compound & space group & method & result \\
\hline
Be2 Cd1 Hg2 O5 & R3m & PBEsol & cell volume (hexagonal axes) 362.0 Å³; number of formula units Z 3; volume per atom 12.07 Å³ \\
Al2Pt & I4/mcm & optB86b-vdW & cell volume 195.1 Å³; number of atoms in the cell 12; volume per atom 16.26 Å³ \\
C5 Ge3 Pb1 Si1 & R3m & GFN1-xTB (tight binding) & cell volume (hexagonal axes, 30 atoms) 389.9 Å³; volume per atom 13.00 Å³ \\
O8 Ti3 Zr1 & Cm & rigid-ion Morse (force field) & cell volume (24 atoms) 309.2 Å³; volume per atom 12.88 Å³ \\